Calculations on a Pt interstitial in amorphous SiO₂ (site-averaged) with HSE (remark: this method failed its lab check; a learned potential made the glass; HSE06 spreads holes too much in silica) yield a defect U_eff, charge state +1 of 1.75 eV and a defect U_eff, charge state 0 of 3.00 eV.

Calculations on Fe at the Si position in amorphous HfSiO₄ (site-averaged) with HSE (remark: this method failed its lab check; a learned potential made the glass; only 2 of 6 sites gave a value) yield a defect U_eff, charge state 0 of 1.22 eV.